At the r2SCAN with HSE06 band edges level, an As-site vacancy in skutterudite cobalt triarsenide (in the growth regime where the defect forms most readily) (remark: further charges may be stable) shows a formation energy at the VBM for charge state -1 of 2.65 eV.

According to r2SCAN with HSE06 band edges, La vacancy in LaAs2 (Cc) (site 4a at 0.39 0.2 0.21, in the growth that favours it most) has a formation energy at the VBM for charge state -3 of 3.80 eV.

At the r2SCAN with HSE06 band edges level, a N atom occupying an O lattice site in HgCd2O3 (R-3m) (Wyckoff position 6c at (0, 0, 0.07), chemical potentials set by the host's decomposition phases) shows a formation energy at the VBM for charge state 0 of 4.26 eV and a formation energy at the VBM for charge state -1 of 5.69 eV.

At the r2SCAN with HSE06 band edges level, a Zn atom occupying a Mg lattice site in magnesium sulfide (MgS) (F-43m) (in the growth regime where the defect forms most readily) shows a formation energy at the VBM for charge state 0 of 0.14 eV and a formation energy at the VBM for charge state -1 of 5.41 eV.

According to r2SCAN+rVV10 with HSE06 band edges, a N atom occupying a Se lattice site in Rb2Se2 (P-62m) (site 2e, (x, y, z) = (0, 0, 0.3), μ limit with the lowest defect E_form) (remark: further charges may be stable) has a formation energy at the VBM for charge state +1 of 3.07 eV and a formation energy at the VBM for charge state 0 of 4.00 eV.

At the r2SCAN with HSE06 band edges level, interstitial H in Lu6Ge4O17 (P2/c) (in the growth that favours it most) shows a formation energy at the VBM for charge state +1 of -1.99 eV and a formation energy at the VBM for charge state -1 of 5.39 eV.

According to r2SCAN with HSE06 band edges, the O self-interstitial in magnesium pyrosulfate (MgS2O7) (P-1) (in the growth regime where the defect forms most readily) has a formation energy at the VBM for charge state +1 of 1.84 eV.

At the r2SCAN with HSE06 band edges level, V vacancy in Sr2V2O7 (C2/m) (in the growth that favours it most) shows a formation energy at the VBM for charge state 0 of 5.51 eV, a formation energy at the VBM for charge state -1 of 8.26 eV, a formation energy at the VBM for charge state -2 of 11.15 eV, a formation energy at the VBM for charge state -3 of 15.14 eV and a formation energy at the VBM for charge state -4 of 19.63 eV.

According to r2SCAN with HSE06 band edges, a C atom occupying an O lattice site in barium borophosphate (BaBPO5) (P3221) (Wyckoff position 6c at (0.14, 0.32, 0.96), growth conditions giving the defect its lowest formation energy) has a formation energy at the VBM for charge state +1 of 1.44 eV, a formation energy at the VBM for charge state -1 of 7.55 eV and a formation energy at the VBM for charge state -2 of 12.48 eV.

According to r2SCAN with HSE06 band edges, a Ba-site vacancy in barium metavanadate (BaV2O6) (C222) (2a site (0, 0, 0), most favorable growth conditions for the defect) (remark: further charges may be stable) has a formation energy at the VBM for charge state +3 of -0.31 eV, a formation energy at the VBM for charge state +2 of 0.88 eV, a formation energy at the VBM for charge state 0 of 3.23 eV and a formation energy at the VBM for charge state -2 of 6.33 eV.

At the r2SCAN with HSE06 band edges level, a C atom occupying an O lattice site in α-strontium phosphate (Wyckoff position 6c at (0, 0, 0.33), growth conditions giving the defect its lowest formation energy) (remark: further charges may be stable) shows a formation energy at the VBM for charge state +4 of -5.15 eV, a formation energy at the VBM for charge state +3 of -2.78 eV, a formation energy at the VBM for charge state +2 of -1.19 eV, a formation energy at the VBM for charge state +1 of 0.85 eV, a formation energy at the VBM for charge state 0 of 3.89 eV and a formation energy at the VBM for charge state -1 of 8.07 eV.

At the r2SCAN with HSE06 band edges level, Cu on the Rh site in 3R-CuRhO2 (in the growth regime where the defect forms most readily) shows a formation energy at the VBM for charge state -1 of 1.42 eV and a formation energy at the VBM for charge state -2 of 3.66 eV.

At the r2SCAN+rVV10 with HSE06 band edges level, an O atom occupying a Te lattice site in rocksalt barium telluride (in the growth regime where the defect forms most readily) shows a formation energy at the VBM for charge state +2 of 1.57 eV, a formation energy at the VBM for charge state +1 of 2.59 eV and a formation energy at the VBM for charge state 0 of 1.74 eV.

At the r2SCAN with HSE06 band edges level, interstitial O in Bi2Al4O9 (Pbam) (in the growth that favours it most) (remark: further charges may be stable) shows a formation energy at the VBM for charge state 0 of 2.21 eV, a formation energy at the VBM for charge state -1 of 3.54 eV and a formation energy at the VBM for charge state -2 of 5.39 eV.

At the r2SCAN with HSE06 band edges level, a F atom occupying an O lattice site in orthorhombic perovskite lanthanum scandate (Wyckoff position 4c at (0.47, 0.25, 0.6), growth conditions giving the defect its lowest formation energy) (remark: further charges may be stable) shows a formation energy at the VBM for charge state +1 of -4.18 eV and a formation energy at the VBM for charge state -1 of 6.89 eV.

According to r2SCAN with HSE06 band edges, a Si-site vacancy in delta-strontium metasilicate (Wyckoff 2i, x = 0.38, y = 0.66, z = 0.71, growth conditions giving the defect its lowest formation energy) (remark: further charges may be stable) has a formation energy at the VBM for charge state -4 of 18.48 eV.

At the r2SCAN with HSE06 band edges level, N on the Ga site in Ga27As26N (P1) (1a site (0.26, 0.52, 0.93), most favorable growth conditions for the defect) (remark: further charges may be stable) shows a formation energy at the VBM for charge state +1 of 5.22 eV, a formation energy at the VBM for charge state 0 of 5.42 eV, a formation energy at the VBM for charge state -1 of 6.38 eV and a formation energy at the VBM for charge state -2 of 7.36 eV.

At the r2SCAN with HSE06 band edges level, P on Zn's site in NaZnP (P4/nmm) (in the growth that favours it most) (remark: further charges may be stable) shows a formation energy at the VBM for charge state -3 of 5.79 eV.

At the r2SCAN with HSE06 band edges level, a C atom occupying an As lattice site in ZnGa2SiAs4 (I-42m) (in the growth regime where the defect forms most readily) shows a formation energy at the VBM for charge state 0 of 2.75 eV and a formation energy at the VBM for charge state -1 of 2.77 eV.

According to r2SCAN+rVV10 with HSE06 band edges, Li on Cd's site in Cu2CdGeTe2Se2 (Fmm2) (in the growth that favours it most) has a formation energy at the VBM for charge state 0 of 0.51 eV and a formation energy at the VBM for charge state -1 of 0.54 eV.

At the r2SCAN+rVV10 with HSE06 band edges level, a Li atom occupying a Ca lattice site in CaAg2SiSe4 (I222) (in the growth regime where the defect forms most readily) (remark: Its formation energy is below zero at every Fermi level, so either the crystal takes up this defect in bulk, or a competing phase that would limit it isn't listed) shows a formation energy at the VBM for charge state 0 of -0.57 eV and a formation energy at the VBM for charge state -1 of -0.55 eV.

At the r2SCAN with HSE06 band edges level, a Zr atom occupying a La lattice site in Ruddlesden–Popper BaLa2In2O7 (in the growth regime where the defect forms most readily) shows a formation energy at the VBM for charge state +1 of -0.92 eV and a formation energy at the VBM for charge state -1 of 6.40 eV.

At the r2SCAN with HSE06 band edges level, a Ti-site vacancy in Sr2TiO(PO4)2 (Cc) (in the growth regime where the defect forms most readily) shows a formation energy at the VBM for charge state +2 of 2.96 eV, a formation energy at the VBM for charge state +1 of 3.64 eV, a formation energy at the VBM for charge state -1 of 7.96 eV, a formation energy at the VBM for charge state -3 of 12.81 eV and a formation energy at the VBM for charge state -4 of 14.62 eV.

At the r2SCAN with HSE06 band edges level, a N atom occupying a S lattice site in AgZn3InS5 (P1) (1a site (0.86, 0.13, 0.4), most favorable growth conditions for the defect) shows a formation energy at the VBM for charge state +1 of 3.99 eV, a formation energy at the VBM for charge state 0 of 4.11 eV and a formation energy at the VBM for charge state -1 of 4.28 eV.

At the r2SCAN with HSE06 band edges level, a Si atom occupying an Al lattice site in Al2CS (P-4m2) (in the growth regime where the defect forms most readily) shows a formation energy at the VBM for charge state +1 of -0.54 eV and a formation energy at the VBM for charge state 0 of 0.61 eV.

At the r2SCAN+rVV10 with HSE06 band edges level, interstitial Ge in Hg2GeO4 (Fddd) (in equilibrium with the phases into which the crystal would decompose) (remark: further charges may be stable) shows a formation energy at the VBM for charge state +2 of 0.98 eV, a formation energy at the VBM for charge state +1 of 3.09 eV and a formation energy at the VBM for charge state 0 of 5.33 eV.

According to r2SCAN+rVV10 with HSE06 band edges, a N atom occupying a Se lattice site in BaLaAuTeSe2 (Cmcm) (in the growth regime where the defect forms most readily) (remark: further charges may be stable) has a formation energy at the VBM for charge state +1 of 3.65 eV, a formation energy at the VBM for charge state 0 of 3.60 eV and a formation energy at the VBM for charge state -1 of 3.81 eV.

At the r2SCAN with HSE06 band edges level, W on the Zn site in Zn3WN4 (Pmn21) (4b position, fractional coordinates 0.25, 0.33, 0.5, equilibrated with the material's decomposition products) shows a formation energy at the VBM for charge state 0 of 3.78 eV and a formation energy at the VBM for charge state -1 of 6.49 eV.

At the r2SCAN+rVV10 with HSE06 band edges level, W on S's site in 2H-WS2 (P63/mmc) (in the growth that favours it most) shows a formation energy at the VBM for charge state +2 of 4.28 eV, a formation energy at the VBM for charge state +1 of 4.17 eV, a formation energy at the VBM for charge state 0 of 4.98 eV and a formation energy at the VBM for charge state -1 of 6.82 eV.

At the r2SCAN with HSE06 band edges level, a Mg atom occupying a Ga lattice site in paracelsian-type SrGa2Si2O8 (site 4e, (x, y, z) = (0.43, 0.07, 0.73), μ limit with the lowest defect E_form) shows a formation energy at the VBM for charge state 0 of 1.57 eV and a formation energy at the VBM for charge state -1 of 3.73 eV.

According to r2SCAN with HSE06 band edges, a Br atom occupying a Te lattice site in PtSnTe (Pca21) (in the growth regime where the defect forms most readily) (remark: further charges may be stable) has a formation energy at the VBM for charge state +1 of 0.63 eV and a formation energy at the VBM for charge state 0 of 0.79 eV.

At the r2SCAN+rVV10 with HSE06 band edges level, N on S's site in Sr6SeS5 (C2/m) (site 4h at 0 0.17 0.5, in the growth that favours it most) shows a formation energy at the VBM for charge state +2 of 0.23 eV, a formation energy at the VBM for charge state +1 of 0.80 eV, a formation energy at the VBM for charge state 0 of 1.41 eV and a formation energy at the VBM for charge state -1 of 3.12 eV.